DFT results

Formula	Space group	Case	Functional	Remark	Result
C40 TiSi₂(0001) surface	-	4.4 Å slab	PBEsol+DMFT	-	electronic heat capacity coefficient γ 7.734 mJ/(mol K²)
melt-quenched amorphous Si₀.₆₂B₀.₃₈O₀.₅₂₅N₀.₈₅₇	-	-	r2SCAN+rVV10	a learned potential made the glass	vibrational entropy at 300 K 1.27 k_B per atom; zero-point energy 119 meV/atom
Y₆Ge₂SbS₃	C2/m, monoclinic	-	r2SCAN	-	energy above hull 49 meV/atom; cohesive energy 5.39 eV/atom; states at Fermi level 0.18 per eV per atom; unenhanced Sommerfeld coefficient 5.2 mJ/(mol K²); density 5.10 g/cm³; formation energy with spin-orbit coupling -1.733 eV/atom
YTiAsO	P4/nmm, tetragonal	-	r2SCAN	-	energy above hull 110 meV/atom; cohesive energy 5.86 eV/atom; states at Fermi level 0.47 per eV per atom; unenhanced Sommerfeld coefficient 4.40 mJ/(mol K²); density 5.42 g/cm³
PaCl5	C2/c	-	r2SCAN+rVV10	-	isochoric heat capacity (50 K) 62.4 J/(mol K); isochoric heat capacity (100 K) 99.6 J/(mol K); isochoric heat capacity (200 K) 130.2 J/(mol K); isochoric heat capacity (298 K) 139.8 J/(mol K); isochoric heat capacity (600 K) 147.0 J/(mol K); isochoric heat capacity (1000 K) 148.8 J/(mol K)
ordered Hf₀.₅Zr₀.₅Ni₅	Pmmm, orthorhombic	-	r2SCAN	-	energy above hull 48 meV/atom; cohesive energy 5.15 eV/atom; states at Fermi level 0.80 per eV per atom; unenhanced Sommerfeld coefficient 11.28 mJ/(mol K²); density 9.54 g/cm³; formation energy with spin-orbit coupling -0.269 eV/atom
TaNb₂S₆	C2/m, monoclinic	-	r2SCAN+rVV10	-	energy above hull 31 meV/atom; cohesive energy 5.67 eV/atom; states at Fermi level 0.41 per eV per atom; unenhanced Sommerfeld coefficient 8.73 mJ/(mol K²); density 5.15 g/cm³; formation energy with spin-orbit coupling -1.187 eV/atom
PdPtCuGa	Pmmm, orthorhombic	-	r2SCAN	-	energy above hull 18 meV/atom; cohesive energy 4.63 eV/atom; states at Fermi level 0.17 per eV per atom; unenhanced Sommerfeld coefficient 1.56 mJ/(mol K²); density 13.04 g/cm³; formation energy with spin-orbit coupling -0.487 eV/atom
BaNi₄Si₁₂	Im3̄, cubic	-	r2SCAN	-	energy above hull 250 meV/atom; cohesive energy 4.59 eV/atom; states at Fermi level 0.37 per eV per atom; unenhanced Sommerfeld coefficient 14.8 mJ/(mol K²); density 4.36 g/cm³
Y₂AlTe	Cmcm, orthorhombic	-	r2SCAN, harmonic, at constant volume	-	harmonic heat capacity at 298 K by r2SCAN 94.8 J/(mol K)
melt-quenched amorphous Ge₄₆Ga₁₂Sb₁₁Se₃₁	-	-	r2SCAN+rVV10	a learned potential made the glass	vibrational entropy at 300 K 4.61 k_B per atom; zero-point energy 27.8 meV/atom
Sc₄MgRh	F4̄3m, cubic	-	r2SCAN	-	energy above hull 19 meV/atom; cohesive energy 4.25 eV/atom; states at Fermi level 1.03 per eV per atom; unenhanced Sommerfeld coefficient 14.58 mJ/(mol K²); density 3.83 g/cm³
Sc2NiRh	P4/mmm	-	r2SCAN	-	energy above hull 19 meV/atom; cohesive energy 5.29 eV/atom; states at Fermi level 0.54 per eV per atom; unenhanced Sommerfeld coefficient 5.08 mJ/(mol K²); density 6.47 g/cm³
BaZn₂Sb₂	Pnma, orthorhombic	-	r2SCAN+rVV10	-	vibrational entropy (50 K) 39.0 J/(mol K); vibrational entropy (100 K) 95.5 J/(mol K); vibrational entropy (200 K) 171.5 J/(mol K); vibrational entropy (298 K) 219.5 J/(mol K); vibrational entropy (600 K) 305.5 J/(mol K); vibrational entropy (1000 K) 368.5 J/(mol K)
U2Am3O10	C2/m	-	r2SCAN+U	-	energy above hull 8 meV/atom; states at Fermi level 0.44 per eV per atom; unenhanced Sommerfeld coefficient 15.8 mJ/(mol K²); density 11.41 g/cm³; states at Fermi level with spin-orbit coupling 0.50 per eV per atom
WTiGe₂	P6̄m2, hexagonal	-	PBEsol+DMFT	-	electronic heat capacity coefficient γ 5.144 mJ/(mol K²)